DFT results

Compound & Symmetry & Case & Method & Remark & Result \\
\hline
La8Zn2Al & C2/m & - & DFT-r2SCAN & - & bare intraband plasma frequency ħω_p 2.51 eV; minimum Drude plasma frequency over polarization directions 2.33 eV; energy of the lowest plasmon mode 11.17 eV; −ε_1/ε_2 at 633 nm 0.46; solar absorptivity of the opaque material 32 %; T_lum (film thickness 10 nm) 19 % \\
a-Dy0.7Ga0.3O1.5/4H-SiC gate stack & - & - & dielectric-dependent PBE0 & a learned potential made the glass; 4f levels left out & calculated dielectric film band gap (E_g) 5.471 eV \\
triclinic CuWO4 & P-1 & Cu 2p core level, reference: copper, in space group 225 & DFT-r2SCAN & Divalent Cu's line probably comes out about 2 eV too low, so even the shift's sign may be wrong & core-level binding energy shift due to initial-state effects -0.71 eV \\
α-Al2O3 & R-3c & nitrogen on the oxygen site neighboring a copper interstitial (N_O–Cu_i) & DFT-r2SCAN & the host may rearrange around N_O–Cu_i(-2) & metastable charge-state transition level (-/2-) referenced to the VBM 6.33 eV \\